r²SCAN predicts that CaMg₃Rh₄ (#123) has an enthalpy of formation of -0.4 eV/atom.